DFT results

r2SCAN + spin-orbit coupling predicts that hole transport in FOY (Pnma, no. 62) has a highest power factor over relaxation time (300 K) of 16 ×10¹⁰ W/(m K² s), a highest power factor over relaxation time (600 K) of 33 ×10¹⁰ W/(m K² s) and a highest power factor over relaxation time (900 K) of 35 ×10¹⁰ W/(m K² s).